Computed values

| Crystal | Space group | Method | Result |
|---|---|---|---|
| TaNiAl2 | I-4m2 | DFT (LDA) | conventional cell volume 112.5 Å³; number of atoms in the cell 8 |
| LaAsO4 | I41/amd | DFT-r2SCAN | conventional cell volume (24 atoms) 359.8 Å³; volume per atom 14.99 Å³ |
| Bi2GeSe5 | Pnma | r2SCAN+rVV10 | conventional cell volume 859.5 Å³; number of atoms in the cell 32 |
| Zn3Sn2ON4 | Cmc21 | DFT-r2SCAN | conventional cell volume 528.4 Å³; number of formula units Z 4; volume per atom 13.21 Å³ |
| Si5GeN8 | Pm | DFT-PBEsol | conventional cell volume 150.8 Å³; number of formula units Z 1; volume per atom 10.77 Å³ |
| Ca4Ag4BiSb3 | Pm | r2SCAN+D3(BJ)-ATM | conventional cell volume (12 atoms) 299.0 Å³; volume per atom 24.91 Å³ |
| ReSSe | C2/m | rVV10 | conventional cell volume 230.7 Å³; number of atoms in the cell 12 |
| BPH3F5 | P1 | r2SCAN+D4 | conventional cell volume (10 atoms) 106.6 Å³ |
| KZr2O2N | P-3m1 | DFT-PBEsol | conventional cell volume (6 atoms) 79.26 Å³ |
| NaH | P63/mmc | DFT (LDA) | conventional cell volume (Z = 2) 51.98 Å³ |
| ω-Ti | - | DFT-PBEsol | conventional cell volume (3 atoms) 49.34 Å³; volume per atom 16.45 Å³ |
| PbPdPt2O6 | Cmmm | DFT-PBEsol | conventional cell volume 247.4 Å³; number of formula units Z 2 |
| αII-VPO5 | - | PET-OMat-S+D3(BJ) (machine-learned potential) | conventional cell volume (14 atoms) 159.9 Å³ |
| InCu2SiS4 | I-42m | r2SCAN+D3(BJ) | conventional cell volume (Z = 2) 310.2 Å³; volume per atom 19.39 Å³ |
| Sr2CrSbO6 | Fm-3m | r2SCAN+U | conventional cell volume (40 atoms) 490.8 Å³; volume per atom 12.27 Å³ |
| stannite Cu2CdSnS4 | - | PBEsol+D3(BJ) | conventional cell volume (Z = 2) 323.2 Å³; volume per atom 20.20 Å³ |